Computed values

- Sc5Sb4Se in Immm: Eliashberg theory (on r2SCAN's linear response, with PBEsol's spin-orbit correction) Sommerfeld coefficient γ in r2SCAN, with any correction for spin-orbit coupling 7.78 mJ/(mol K²), superconducting temperature by anisotropic Eliashberg theory in r2SCAN, with any correction for spin-orbit coupling 0.0 K, electron-phonon coupling λ 0.19, superconducting temperature by isotropic Eliashberg theory in r2SCAN, with any correction for spin-orbit coupling 0.0 K, product of λ and the phonons' mean square energy in r2SCAN, with any correction for spin-orbit coupling 83 meV², logarithmic mean energy of the phonons that couple 18.2 meV
- YAu2 in I4/mmm: Eliashberg theory (on r2SCAN's linear response, with PBEsol's spin-orbit correction) Sommerfeld coefficient γ in r2SCAN, with any correction for spin-orbit coupling 2.99 mJ/(mol K²), superconducting temperature by anisotropic Eliashberg theory in r2SCAN, with any correction for spin-orbit coupling 0.0 K, electron-phonon coupling λ 0.24, superconducting temperature by isotropic Eliashberg theory in r2SCAN, with any correction for spin-orbit coupling 0.0 K, product of λ and the phonons' mean square energy in r2SCAN, with any correction for spin-orbit coupling 34 meV², logarithmic mean energy of the phonons that couple 9.2 meV
- Y4As3 in R-3m: r2SCAN with the coupling to phonons Sommerfeld coefficient γ in r2SCAN, with any correction for spin-orbit coupling 7.44 mJ/(mol K²)
- Cs2Ag3 in P-3m1, spin-orbit: if heavy: r2SCAN with the coupling to phonons Sommerfeld coefficient γ in r2SCAN, with any correction for spin-orbit coupling 9.35 mJ/(mol K²)
- Sr2Zn5Al5 in Pmmm: r2SCAN with the coupling to phonons Sommerfeld coefficient γ in r2SCAN, with any correction for spin-orbit coupling 13.46 mJ/(mol K²)
- Sc2Nb3Ge3 in Amm2: r2SCAN with the coupling to phonons Sommerfeld coefficient γ in r2SCAN, with any correction for spin-orbit coupling 11.27 mJ/(mol K²)
- Zr4Al5 in I4/mmm: r2SCAN with the coupling to phonons Sommerfeld coefficient γ in r2SCAN, with any correction for spin-orbit coupling 20.90 mJ/(mol K²)
- Y3SbSe2 in Immm: Eliashberg theory (on r2SCAN's linear response, with PBEsol's spin-orbit correction) Sommerfeld coefficient γ in r2SCAN, with any correction for spin-orbit coupling 8.93 mJ/(mol K²), superconducting temperature by anisotropic Eliashberg theory in r2SCAN, with any correction for spin-orbit coupling 0.9 K, electron-phonon coupling λ 0.48, superconducting temperature by isotropic Eliashberg theory 0.8 K, London penetration depth without defects in r2SCAN, with any correction for spin-orbit coupling 48 nm, coherence length without defects in r2SCAN, with any correction for spin-orbit coupling 914 nm
- Ta2Si in I4/mcm: Eliashberg theory (on r2SCAN's linear response, with PBEsol's spin-orbit correction) Sommerfeld coefficient γ in r2SCAN, with any correction for spin-orbit coupling 3.03 mJ/(mol K²), superconducting temperature by anisotropic Eliashberg theory in r2SCAN, with any correction for spin-orbit coupling 0.0 K, electron-phonon coupling λ 0.27, superconducting temperature by isotropic Eliashberg theory in r2SCAN, with any correction for spin-orbit coupling 0.0 K, product of λ and the phonons' mean square energy in r2SCAN, with any correction for spin-orbit coupling 110 meV², logarithmic mean energy of the phonons that couple 16.0 meV
- YHfPt6 in P4/mmm: Eliashberg theory (on r2SCAN's linear response, with PBEsol's spin-orbit correction) Sommerfeld coefficient γ in r2SCAN, with any correction for spin-orbit coupling 10.28 mJ/(mol K²), superconducting temperature by anisotropic Eliashberg theory in r2SCAN, with any correction for spin-orbit coupling 0.0 K, electron-phonon coupling λ 0.19, superconducting temperature by isotropic Eliashberg theory 0.0 K, product of λ and the phonons' mean square energy in r2SCAN, with any correction for spin-orbit coupling 34 meV², logarithmic mean energy of the phonons that couple in r2SCAN, with any correction for spin-orbit coupling 11.9 meV
- CaF2-type nickel disilicide, spin-orbit: if heavy: r2SCAN with the coupling to phonons Sommerfeld coefficient γ in r2SCAN, with any correction for spin-orbit coupling 2.44 mJ/(mol K²)
- ScWC2 in R-3m: Eliashberg theory (on r2SCAN's linear response, with PBEsol's spin-orbit correction) Sommerfeld coefficient γ in r2SCAN, with any correction for spin-orbit coupling 10.20 mJ/(mol K²), superconducting temperature by anisotropic Eliashberg theory in r2SCAN, with any correction for spin-orbit coupling 17.8 K, electron-phonon coupling λ 1.60, superconducting temperature by isotropic Eliashberg theory in r2SCAN, with any correction for spin-orbit coupling 17.2 K, spread of the superconducting gap over the Fermi surface in r2SCAN, with any correction for spin-orbit coupling 38 %, London penetration depth without defects in r2SCAN, with any correction for spin-orbit coupling 61 nm
- Ba2Pd7 in R-3m: r2SCAN with the coupling to phonons Sommerfeld coefficient γ in r2SCAN, with any correction for spin-orbit coupling 21.14 mJ/(mol K²)
- LiSc2O3 in Cmmm: r2SCAN with the coupling to phonons Sommerfeld coefficient γ in r2SCAN, with any correction for spin-orbit coupling 4.52 mJ/(mol K²)
- Ag3Ga2Al4 in P-3m1, spin-orbit: if heavy: r2SCAN with the coupling to phonons Sommerfeld coefficient γ in r2SCAN, with any correction for spin-orbit coupling 7.86 mJ/(mol K²)
- MoTc6C in R-3, spin-orbit: if heavy: r2SCAN with the coupling to phonons Sommerfeld coefficient γ in r2SCAN, with any correction for spin-orbit coupling 50.35 mJ/(mol K²)
- CaZnSn in P63mc: Eliashberg theory (on r2SCAN's linear response, with PBEsol's spin-orbit correction) Sommerfeld coefficient γ in r2SCAN, with any correction for spin-orbit coupling 0.65 mJ/(mol K²), superconducting temperature by anisotropic Eliashberg theory in r2SCAN, with any correction for spin-orbit coupling 0.0 K, electron-phonon coupling λ 0.09, superconducting temperature by isotropic Eliashberg theory 0.0 K, product of λ and the phonons' mean square energy in r2SCAN, with any correction for spin-orbit coupling 23 meV², logarithmic mean energy of the phonons that couple in r2SCAN, with any correction for spin-orbit coupling 12.7 meV
- ScZr5N4 in C2/m: r2SCAN with the coupling to phonons Sommerfeld coefficient γ in r2SCAN, with any correction for spin-orbit coupling 14.08 mJ/(mol K²)
- epsilon-tantalum nitride in P-62m: Eliashberg theory (on r2SCAN's linear response, with PBEsol's spin-orbit correction) Sommerfeld coefficient γ in r2SCAN, with any correction for spin-orbit coupling 0.44 mJ/(mol K²), superconducting temperature by anisotropic Eliashberg theory in r2SCAN, with any correction for spin-orbit coupling 0.0 K, electron-phonon coupling λ 0.12, superconducting temperature by isotropic Eliashberg theory 0.0 K, product of λ and the phonons' mean square energy in r2SCAN, with any correction for spin-orbit coupling 233 meV², logarithmic mean energy of the phonons that couple in r2SCAN, with any correction for spin-orbit coupling 29.8 meV; vs expt.: superconducting temperature = 1.8 K (ε, hexagonal)
- ZrNi5B2 in Immm: r2SCAN with the coupling to phonons Sommerfeld coefficient γ in r2SCAN, with any correction for spin-orbit coupling 8.42 mJ/(mol K²)
- TiGeSi in C2/c: r2SCAN with the coupling to phonons Sommerfeld coefficient γ in r2SCAN, with any correction for spin-orbit coupling 3.39 mJ/(mol K²)
- Sc2BiSe in R-3m: Eliashberg theory (on r2SCAN's linear response, with PBEsol's spin-orbit correction) Sommerfeld coefficient γ in r2SCAN, with any correction for spin-orbit coupling 7.57 mJ/(mol K²), superconducting temperature by anisotropic Eliashberg theory in r2SCAN, with any correction for spin-orbit coupling 0.8 K, electron-phonon coupling λ 0.46, superconducting temperature by isotropic Eliashberg theory in r2SCAN, with any correction for spin-orbit coupling 0.8 K, London penetration depth without defects in r2SCAN, with any correction for spin-orbit coupling 67 nm, coherence length without defects in r2SCAN, with any correction for spin-orbit coupling 570 nm
- Sc3SiTe2 in C2/m: Eliashberg theory (on r2SCAN's linear response, with PBEsol's spin-orbit correction) Sommerfeld coefficient γ in r2SCAN, with any correction for spin-orbit coupling 7.46 mJ/(mol K²), superconducting temperature by anisotropic Eliashberg theory in r2SCAN, with any correction for spin-orbit coupling 0.0 K, electron-phonon coupling λ in r2SCAN, with any correction for spin-orbit coupling 0.20, superconducting temperature by isotropic Eliashberg theory in r2SCAN, with any correction for spin-orbit coupling 0.0 K, product of λ and the phonons' mean square energy 109 meV², logarithmic mean energy of the phonons that couple in r2SCAN, with any correction for spin-orbit coupling 19.0 meV
- Y2AgSi3 in P-6m2, spin-orbit: if heavy: r2SCAN with the coupling to phonons Sommerfeld coefficient γ in r2SCAN, with any correction for spin-orbit coupling 9.51 mJ/(mol K²)